CsRbPtC2 (P-3m1) by r²SCAN+rVV10 => cell volume 271.4 Å³, number of atoms in the cell 10
orthorhombic BaSr2Ti3O9 (Cmmm, No. 65) by GGA-PBE => cell volume (30 atoms) 376.1 Å³, volume per atom 12.54 Å³
rhombohedral U5P2S3 (R-3m, No. 166) by r²SCAN => cell volume (hexagonal axes) 666.6 Å³, number of atoms in the cell 30
rhombohedral HfCu (R-3m, No. 166) by GGA-PBEsol => cell volume (hexagonal axes, Z = 3) 103.6 Å³
LuIn8Ga16Al7O48 (C2) by r²SCANh => cell volume (160 atoms) 1778 Å³
rhombohedral Ba2MgN6Ge6O6 (R-3, No. 148) by GGA-PBEsol => cell volume (hexagonal axes, 63 atoms) 924.9 Å³
monoclinic IrCoSi (Pm, No. 6) by GGA-PBEsol => cell volume 143.6 Å³, number of atoms in the cell 12
Ba6ZrO8 (Fm-3m) by r²SCAN => cell volume (Z = 4) 1250 Å³
orthorhombic V4CrRu3 (Pmmm, No. 47) by r²SCAN => cell volume (Z = 1) 105.7 Å³, volume per atom 13.21 Å³
tetragonal V2Tc2Si (I4/mmm, No. 139) by r²SCAN => cell volume (Z = 2) 131.9 Å³
tetragonal InBP2 (P-4m2, No. 115) by BLYP => cell volume (4 atoms) 77.84 Å³
LaBO3 (Pnma) by r²SCAN+rVV10 => cell volume (Z = 4) 244.8 Å³, volume per atom 12.24 Å³
Mo (Im-3m) by DFT-LDA => cell volume 29.98 Å³, number of atoms in the cell 2
C34H54S2 (P-1) by HSE06+D3 => cell volume (90 atoms) 737.0 Å³
cubic Si3As4 (P-43m, No. 215) by PET-MAD-S 1.6 (machine-learned potential) => cell volume (Z = 1) 153.3 Å³, volume per atom 21.91 Å³
tetragonal KNbN2 (P4_12_12, No. 92) by r²SCAN => cell volume (16 atoms) 297.8 Å³, volume per atom 18.61 Å³
rhombohedral RbK4CuAs2 (R-3m, No. 166) by MACE-MPA-0 (machine-learned potential) => cell volume (hexagonal axes) 777.4 Å³, number of formula units Z 3
hexagonal InSH (P-6m2, No. 187) by GGA-PBEsol => cell volume 42.82 Å³, number of formula units Z 1
Ca3PrPd4 (P4/mmm) by r²SCAN => cell volume (8 atoms) 178.1 Å³, volume per atom 22.26 Å³
monoclinic NbRu2P12 (C2/c, No. 15) by r²SCAN => cell volume (60 atoms) 936.0 Å³, volume per atom 15.60 Å³
cubic ordered LiTa0.5Nb0.5O3 (Fm-3m, No. 225) by MACE-MPA-0 (machine-learned potential) => cell volume 503.5 Å³, number of atoms in the cell 40, volume per atom 12.59 Å³
MnAlZrO5 (P21/c) by r²SCAN+U => cell volume 318.1 Å³, number of atoms in the cell 32, volume per atom 9.940 Å³
orthorhombic Cs2LiAlAs2 (Ibam, No. 72) by r²SCAN+rVV10 => cell volume (Z = 4) 682.8 Å³
rhombohedral Zr3AlB5 (R32, No. 155) by r²SCAN => cell volume (hexagonal axes) 312.1 Å³, number of atoms in the cell 27, volume per atom 11.56 Å³
tetragonal TiCo2Ni (I-4m2, No. 119) by GGA-PBEsol => cell volume (8 atoms) 90.12 Å³, volume per atom 11.26 Å³
monoclinic Ni2Al5 (C2/c, No. 15) by r²SCAN => cell volume 396.2 Å³, number of formula units Z 4, volume per atom 14.15 Å³
Mo3Ag (Pm-3n) by r²SCAN => cell volume 126.1 Å³, number of formula units Z 2
tetragonal Ca4Hf3O10 (I4/mmm, No. 139) by N12 => cell volume 455.0 Å³, number of formula units Z 2
Cd5Te4Se (P3m1) by r²SCAN+rVV10 => cell volume 666.8 Å³, number of atoms in the cell 20
HfTiV2Ge2 (Cmcm) by GGA-PBEsol => cell volume 372.4 Å³, number of atoms in the cell 24, volume per atom 15.52 Å³
inverse spinel NiFe2O4 (Imma, No. 74) by GGA-PBE => cell volume 289.5 Å³, number of formula units Z 4
KBe2PuCl8 (R-3) by r²SCAN+rVV10 => cell volume (hexagonal axes) 873.4 Å³, number of formula units Z 3